Simulation summary

compound; symmetry; functional; reflectance at 450 nm [%]; reflectance at 550 nm [%]; reflectance at 633 nm [%]; reflectance at 650 nm [%]
hexagonal Sc3RhGa3Sn2; P-62m, #189; DFT-r2SCAN; 52; 48; 53; 53
tetragonal Sc5As4S; I4/m, #87; DFT-r2SCAN; 38; 39; 37; 37